First-principles data

Q: What does HSE give for the thulium platinum telluride Tm₅Pt₂Te₂ (space group Cmce, no. 64)?
A: The unit-cell volume (Z = 4) is 906.1 Å³.

Q: What does GGA-PBEsol give for intermetallic Cu₁₀CoNi (space group I4/mmm, no. 139)?
A: The unit-cell volume is 267.9 Å³ and the number of formula units Z is 2.

Task: estimate the r²SCAN result for CSnTi₂ MAX phase (space group P6₃/mmc, no. 194).
Answer: unit-cell volume 119.2 Å³ and number of formula units Z 2

Q: What does r²SCAN give for intermetallic SrCa₂LaCo (space group P4/mmm, no. 123)?
A: The unit-cell volume is 183.2 Å³, the number of atoms in the cell is 5 and the volume per atom is 36.65 Å³.

Task: estimate the GGA-PBEsol result for BaSrFe2O6 (space group P4/mmm).
Answer: unit-cell volume 113.9 Å³ and number of atoms in the cell 10

Q: What does r²SCAN give for the titanium gallium carbide Ti₈GaC₄ (space group I4/m, no. 87)?
A: The unit-cell volume (Z = 2) is 346.3 Å³.

Q: What does r²SCAN give for Sc7As3Se (space group P3m1)?
A: The unit-cell volume is 249.4 Å³, the number of atoms in the cell is 11 and the volume per atom is 22.67 Å³.

Q: What does r2SCAN+rVV10 give for Cd₄Cl₃H₃O₄ (space group C2/m, no. 12)?
A: The unit-cell volume is 891.5 Å³, the number of atoms in the cell is 56 and the volume per atom is 15.92 Å³.

Q: What does r²SCAN give for the bismuth gold sulfide BiAu₃S₃ (space group R3c, no. 161)?
A: The unit-cell volume (hexagonal axes) is 979.4 Å³ and the number of formula units Z is 6.

Q: What does PET-OMAD-S (machine-learned potential) give for Al₃PSb₂ (space group P3m1, no. 156)?
A: The unit-cell volume (6 atoms) is 155.9 Å³.

Q: What does GGA-PBE give for Al3RhN (space group Pm-3m)?
A: The unit-cell volume is 61.75 Å³ and the number of atoms in the cell is 5.

Task: estimate the r²SCAN result for intermetallic Pd₃Zn₈ (space group C2/m, no. 12).
Answer: unit-cell volume 305.8 Å³ and number of atoms in the cell 22